C4 Ge1 Si3 Sn2 [#160]
functional: r2SCAN+SOC
unit cell volume (hexagonal axes): 434.7 Å³
number of formula units Z: 3

AuPd4 [I4/mmm]
functional: PET-MAD-S 1.6 (machine-learned potential)
volume of the conventional unit cell: 154.8 Å³
number of atoms in the cell: 10

Ba2 Nb1 O4 [#139]
functional: r2SCAN
cell volume: 225.5 Å³
number of atoms in the cell: 14
volume per atom: 16.11 Å³

Au1 Br4 Na1 [#140]
functional: r2SCAN+rVV10
volume of the unit cell: 683.8 Å³
number of formula units Z: 4

Bi1 Sb1 Se2 Te1 [#8]
functional: r2SCAN+D3(BJ)
unit-cell volume (20 atoms): 606.1 Å³

ScCl [R-3m]
functional: rev-vdW-DF2
unit-cell volume (hexagonal axes): 274.2 Å³
number of formula units Z: 6

K1 La1 O2 [#166]
functional: r2SCAN
unit cell volume (hexagonal axes, 12 atoms): 222.7 Å³

Au1 Pd2 Zr1 [#69]
functional: rev-vdW-DF2
cell volume: 269.7 Å³
number of atoms in the cell: 16

Rb3KCu4O4 [Imm2]
functional: HSE06
unit cell volume: 571.5 Å³
number of formula units Z: 2

C2 Cl5 N1 [#9]
functional: r2SCAN+D4
unit-cell volume: 811.2 Å³
number of formula units Z: 4

cooperite (platinum(II) sulfide)
functional: r2SCAN
unit-cell volume: 74.67 Å³
number of formula units Z: 2

In5 P4 Sb1 [#160]
functional: GFN1-xTB (tight binding)
conventional cell volume (hexagonal axes): 836.7 Å³
number of formula units Z: 3

Ni3Fe3Sn2 [P-6m2]
functional: PBEsol
volume of the unit cell (8 atoms): 102.6 Å³
volume per atom: 12.83 Å³

C11H14AuCl4NOS [#2]
functional: r2SCAN+rVV10
cell volume V: 770.2 Å³
number of atoms in the cell: 66

Cl2 Cu1 O6 Se2 Sr2 [#14]
functional: r2SCAN
unit cell volume (Z = 2): 423.5 Å³

Ga1 Na1 O4 Zn2 [#121]
functional: LDA
unit cell volume: 190.5 Å³
number of atoms in the cell: 16

C15 ScAl2
functional: r2SCAN
unit cell volume: 431.5 Å³
number of atoms in the cell: 24
volume per atom: 17.98 Å³

Ho3 O6 Sc1 [#148]
functional: r2SCAN
unit cell volume (hexagonal axes, 60 atoms): 830.4 Å³

As2 Ca1 Ni2 [#139]
functional: r2SCAN+rVV10
unit-cell volume (Z = 2): 161.2 Å³
volume per atom: 16.12 Å³

Hf1 O8 P2 Sr1 [#147]
functional: HSE06
unit cell volume: 169.3 Å³
number of formula units Z: 1

Nb2WMo [P4mm]
functional: HSEsol
conventional cell volume (4 atoms): 65.00 Å³
volume per atom: 16.25 Å³

Ta1 W1 [#65]
functional: PBE
cell volume V (Z = 2): 68.17 Å³
volume per atom: 17.04 Å³

Al1 Cu1 Nb2 [#47]
functional: PET-MAD-S 1.6 (machine-learned potential)
cell volume: 62.37 Å³
number of formula units Z: 1
volume per atom: 15.59 Å³

S1 Sb2 Se2 [#62]
functional: PBE+D3(BJ)
unit-cell volume: 510.9 Å³
number of atoms in the cell: 20
volume per atom: 25.54 Å³

C11H11F3O4 [C2]
functional: r2SCAN+rVV10
cell volume V (Z = 4): 1002 Å³
volume per atom: 8.640 Å³

Co2 Cu2 In1 Tl1 [#187]
functional: PET-OMat-S (machine-learned potential)
unit-cell volume: 90.41 Å³
number of atoms in the cell: 6

Ag2HfP2 [P-3m1]
functional: LDA
unit-cell volume: 85.99 Å³
number of formula units Z: 1
volume per atom: 17.20 Å³

Cu2ZnGeS3Te [Cm]
functional: r2SCAN
conventional cell volume (Z = 2): 327.4 Å³

Cd3 Mg1 Pd18 Ta2 [#107]
functional: PET-OMAD-S (machine-learned potential)
cell volume V: 730.6 Å³
number of formula units Z: 2

Mo3 Ti5 [#229]
functional: r2SCAN-L
volume of the conventional unit cell: 257.6 Å³
number of atoms in the cell: 16

LiGaO2 [P4/mmm]
functional: PBE
unit-cell volume: 34.55 Å³
number of formula units Z: 1

Co2 Ir1 Pt3 [#65]
functional: r2SCAN
unit cell volume (24 atoms): 333.8 Å³
volume per atom: 13.91 Å³